{"compound": "SrCo2NbN3", "space_group": "Cmcm", "method": "r2SCAN", "volume of the conventional unit cell (28 atoms) [Å³]": 413.0, "volume per atom [Å³]": 14.75}
{"compound": "SrHf20Se12", "space_group": "P2/m", "method": "r2SCAN", "unit cell volume (33 atoms) [Å³]": 725.3}